Computed values

## Ti3NbIn2C2 [P3m1]
DFT (r2SCAN) results
bulk modulus: 148 GPa

## Sr6Bi3I2Br [C2/m]
r²SCAN+D3(BJ)-ATM results
mean high-frequency relative permittivity: 6.243
direction-averaged n(0): 2.499

## amorphous B45N29H26 (ρ = 2.031 g/cm³)
r²SCAN with HSE06's shift results
remark: a learned potential made the glass; this method failed a lab check: refractive index
index of refraction (n) for 633 nm light: 2.151

## CaAg3F6 [Cmmm]
DFT (r2SCAN) results
average volume per atom: 16 Å^3/atom